First-principles data

| compound | space group | theory | result |
|---|---|---|---|
| Sr3CrN4 | Pnma | r2SCAN | V_zz(Cr) 1.91 ×10²¹ V/m²; (V_xx − V_yy)/V_zz at the Cr site 0.25; modulus of the chromium nuclear quadrupole coupling e²Qq/h 6.95 MHz; highest nuclear quadrupole resonance frequency of chromium 3.51 MHz |
| CsSnTaS5 | P-1 | r2SCAN+rVV10 | V_zz(Cs) 5.27 ×10²¹ V/m²; (V_xx − V_yy)/V_zz at the Cs site 0.40; modulus of the cesium nuclear quadrupole coupling e²Qq/h 0.437 MHz; highest nuclear quadrupole resonance frequency of cesium 0.092 MHz; V_zz(Sn) 11.5 ×10²¹ V/m²; (V_xx − V_yy)/V_zz at the Sn site 0.23 |